Simulation summary

We ran DFT-r2SCAN on MgAu4In (Cmmm) and found that its mean atomic volume is 18.3 Å3/atom.
When LaRh3Bi (Imma) is calculated with DFT-r2SCAN, the mean atomic volume is 20.0 Å3/atom.